Simulation summary

r²SCAN run on Ga3NiSr4 (Pmm2) (remark: metallic, and in good metals electrons carry most of the heat) finished: B/G = 2.02, speed of sound (longitudinal) = 3.50 km/s, transverse sound velocity = 1.91 km/s, average sound velocity = 2.13 km/s, Debye temp. = 204 K, κ_min = 0.42 W/m·K
r²SCAN run on Ag2CaSe4Te (Imma) (remark: metallic, and in good metals electrons carry most of the heat) finished: B/G = 3.17, speed of sound (longitudinal) = 3.66 km/s, transverse sound velocity = 1.73 km/s, average sound velocity = 1.94 km/s, Debye temp. = 201 K, κ_min = 0.48 W/m·K
r2SCAN+rVV10 run on GdSI (Pmmn) finished: B/G = 1.52, speed of sound (longitudinal) = 2.79 km/s, transverse sound velocity = 1.65 km/s, average sound velocity = 1.83 km/s, Debye temp. = 167 K, κ_min = 0.32 W/m·K
r²SCAN run on BaCa2O8V2 (R-3) finished: B/G = 2.19, speed of sound (longitudinal) = 5.83 km/s, transverse sound velocity = 3.10 km/s, average sound velocity = 3.47 km/s, Debye temp. = 432 K, κ_min = 1.2 W/m·K
r2SCAN+U run on LaO15Sr4Ti5 (C2/m) (remark: metallic, and in good metals electrons carry most of the heat) finished: B/G = 1.66, speed of sound (longitudinal) = 8.00 km/s, transverse sound velocity = 4.62 km/s, average sound velocity = 5.13 km/s, Debye temp. = 667 K, κ_min = 1.8 W/m·K
r²SCAN run on F7HfLa (P2_1) finished: B/G = 1.87, speed of sound (longitudinal) = 3.93 km/s, transverse sound velocity = 2.19 km/s, average sound velocity = 2.44 km/s, Debye temp. = 281 K, κ_min = 0.69 W/m·K
r2SCAN+U run on CaCrLaO6Ta (Pc) finished: B/G = 2.11, speed of sound (longitudinal) = 5.66 km/s, transverse sound velocity = 3.05 km/s, average sound velocity = 3.41 km/s, Debye temp. = 433 K, κ_min = 1.2 W/m·K
r²SCAN run on Bi2Pd6Pt (C2/m) (remark: metallic, and in good metals electrons carry most of the heat) finished: B/G = 5.72, speed of sound (longitudinal) = 3.67 km/s, transverse sound velocity = 1.38 km/s, average sound velocity = 1.57 km/s, Debye temp. = 181 K, κ_min = 0.54 W/m·K
r²SCAN run on Rb2ZnH4 (Pnma) finished: B/G = 1.50, speed of sound (longitudinal) = 3.22 km/s, transverse sound velocity = 1.92 km/s, average sound velocity = 2.12 km/s, Debye temp. = 239 K, κ_min = 0.56 W/m·K
r²SCAN run on CaZn(SO4)2 (C2/m) finished: B/G = 1.75, speed of sound (longitudinal) = 5.83 km/s, transverse sound velocity = 3.32 km/s, average sound velocity = 3.69 km/s, Debye temp. = 476 K, κ_min = 1.3 W/m·K
r2SCAN+rVV10 run on Se4TeTi (C2/m) finished: B/G = 1.77, speed of sound (longitudinal) = 3.27 km/s, transverse sound velocity = 1.86 km/s, average sound velocity = 2.07 km/s, Debye temp. = 209 K, κ_min = 0.45 W/m·K
r2SCAN+U+rVV10 run on MnSn2I6 (P-31m) finished: B/G = 2.04, speed of sound (longitudinal) = 2.28 km/s, transverse sound velocity = 1.24 km/s, average sound velocity = 1.38 km/s, Debye temp. = 122 K, κ_min = 0.23 W/m·K
r²SCAN run on FeNi5P (P4/mmm) (remark: metallic, and in good metals electrons carry most of the heat) finished: B/G = 2.14, speed of sound (longitudinal) = 6.48 km/s, transverse sound velocity = 3.48 km/s, average sound velocity = 3.88 km/s, Debye temp. = 517 K, κ_min = 1.5 W/m·K
r2SCAN+rVV10 run on H29I2Na5O24 (P-1) finished: B/G = 2.65, speed of sound (longitudinal) = 3.92 km/s, transverse sound velocity = 1.96 km/s, average sound velocity = 2.20 km/s, Debye temp. = 311 K, κ_min = 0.98 W/m·K
r²SCAN run on HoAl3(BO3)4 (R32) finished: B/G = 2.24, speed of sound (longitudinal) = 8.61 km/s, transverse sound velocity = 4.55 km/s, average sound velocity = 5.09 km/s, Debye temp. = 730 K, κ_min = 2.3 W/m·K
r2SCAN+rVV10 run on La5Sb6Sr (C2/m) (remark: metallic, and in good metals electrons carry most of the heat) finished: B/G = 2.11, speed of sound (longitudinal) = 3.80 km/s, transverse sound velocity = 2.05 km/s, average sound velocity = 2.29 km/s, Debye temp. = 208 K, κ_min = 0.41 W/m·K
r²SCAN run on ZrCuGa (Imm2) (remark: metallic, and in good metals electrons carry most of the heat) finished: B/G = 1.69, speed of sound (longitudinal) = 5.58 km/s, transverse sound velocity = 3.21 km/s, average sound velocity = 3.56 km/s, Debye temp. = 418 K, κ_min = 1.0 W/m·K
r²SCAN run on Ni3TiZn2 (P-3m1) (remark: metallic, and in good metals electrons carry most of the heat) finished: B/G = 3.16, speed of sound (longitudinal) = 5.49 km/s, transverse sound velocity = 2.59 km/s, average sound velocity = 2.92 km/s, Debye temp. = 378 K, κ_min = 1.1 W/m·K
r2SCAN+rVV10 run on Ba8SSb5 (I-4) (remark: metallic, and in good metals electrons carry most of the heat) finished: B/G = 1.91, speed of sound (longitudinal) = 3.12 km/s, transverse sound velocity = 1.73 km/s, average sound velocity = 1.93 km/s, Debye temp. = 169 K, κ_min = 0.32 W/m·K
r²SCAN run on AlGaMgZr (Pmmm) (remark: metallic, and in good metals electrons carry most of the heat) finished: B/G = 1.28, speed of sound (longitudinal) = 6.21 km/s, transverse sound velocity = 3.84 km/s, average sound velocity = 4.23 km/s, Debye temp. = 481 K, κ_min = 1.1 W/m·K
r²SCAN run on Hf2La2O7 (Cmc2_1) finished: B/G = 1.90, speed of sound (longitudinal) = 5.04 km/s, transverse sound velocity = 2.81 km/s, average sound velocity = 3.13 km/s, Debye temp. = 381 K, κ_min = 0.99 W/m·K
r²SCAN run on Al9LaPt2 (I4_1/amd) (remark: metallic, and in good metals electrons carry most of the heat) finished: B/G = 2.00, speed of sound (longitudinal) = 5.46 km/s, transverse sound velocity = 2.99 km/s, average sound velocity = 3.33 km/s, Debye temp. = 385 K, κ_min = 0.96 W/m·K
r2SCAN+rVV10 run on I6PdRb2 (Fm-3m) finished: B/G = 2.40, speed of sound (longitudinal) = 2.27 km/s, transverse sound velocity = 1.18 km/s, average sound velocity = 1.32 km/s, Debye temp. = 116 K, κ_min = 0.23 W/m·K
r2SCAN+rVV10 run on Se3TeTi2 (C2/m) (remark: metallic, and in good metals electrons carry most of the heat) finished: B/G = 1.48, speed of sound (longitudinal) = 3.39 km/s, transverse sound velocity = 2.02 km/s, average sound velocity = 2.24 km/s, Debye temp. = 232 K, κ_min = 0.50 W/m·K
r2SCAN+rVV10 run on NiAs-type MgTe finished: B/G = 2.04, speed of sound (longitudinal) = 4.21 km/s, transverse sound velocity = 2.29 km/s, average sound velocity = 2.56 km/s, Debye temp. = 257 K, κ_min = 0.56 W/m·K
r²SCAN run on MnRhSi (Pnma) (remark: metallic, and in good metals electrons carry most of the heat) finished: B/G = 2.03, speed of sound (longitudinal) = 5.90 km/s, transverse sound velocity = 3.22 km/s, average sound velocity = 3.59 km/s, Debye temp. = 444 K, κ_min = 1.2 W/m·K
r²SCAN run on LaPdSi2 (Cmcm) (remark: metallic, and in good metals electrons carry most of the heat) finished: B/G = 2.02, speed of sound (longitudinal) = 5.38 km/s, transverse sound velocity = 2.94 km/s, average sound velocity = 3.28 km/s, Debye temp. = 361 K, κ_min = 0.86 W/m·K
r²SCAN run on AgMgPO4 (P-1) finished: B/G = 1.86, speed of sound (longitudinal) = 5.01 km/s, transverse sound velocity = 2.80 km/s, average sound velocity = 3.12 km/s, Debye temp. = 410 K, κ_min = 1.2 W/m·K
r2SCAN+rVV10 run on La5Si2P2 (Cmce) (remark: metallic, and in good metals electrons carry most of the heat) finished: B/G = 2.30, speed of sound (longitudinal) = 4.42 km/s, transverse sound velocity = 2.32 km/s, average sound velocity = 2.59 km/s, Debye temp. = 258 K, κ_min = 0.56 W/m·K
r²SCAN run on MgNiAl3 (P21/m) (remark: metallic, and in good metals electrons carry most of the heat) finished: B/G = 1.90, speed of sound (longitudinal) = 6.65 km/s, transverse sound velocity = 3.70 km/s, average sound velocity = 4.12 km/s, Debye temp. = 485 K, κ_min = 1.2 W/m·K
r²SCAN run on O3SnZn (R-3c) finished: B/G = 2.17, speed of sound (longitudinal) = 6.78 km/s, transverse sound velocity = 3.62 km/s, average sound velocity = 4.04 km/s, Debye temp. = 535 K, κ_min = 1.5 W/m·K
r2SCAN+U run on Ca2MnO3 (Immm) finished: B/G = 1.73, speed of sound (longitudinal) = 7.57 km/s, transverse sound velocity = 4.33 km/s, average sound velocity = 4.81 km/s, Debye temp. = 612 K, κ_min = 1.7 W/m·K